First-principles data

| crystal | symmetry | case | method | G0W0-corrected r2SCAN minimum direct band gap [eV] | energy of the minimum direct gap above E$_{g}$ in r²SCAN-based G₀W₀ [eV] |
|---|---|---|---|---|---|
| Ca$_{3}$Ga$_{2}$P$_{4}$ | C2/c | start: r²SCAN | G0W0 from r2SCAN | 2.11 | 0.10 |